Task: estimate the DFT-r2SCAN result for BaCaTi₂O₆ [Amm2].
Answer: spontaneous polarisation 78.8 μC/cm², switching barrier upper bound 18.7 meV/atom, polar well depth upper bound 18.7 meV/atom, ideal switching field upper bound 5.5 MV/cm and non-polar reference's energy above the crystal 18.7 meV/atom

Task: estimate the r2SCAN+U result for Ga₂AlCrO₆ [R3].
Answer: spontaneous polarisation 96.3 μC/cm², switching barrier upper bound 129 meV/atom, polar well depth upper bound 52.9 meV/atom, ideal switching field upper bound 66.8 MV/cm and non-polar reference's energy above the crystal 52.9 meV/atom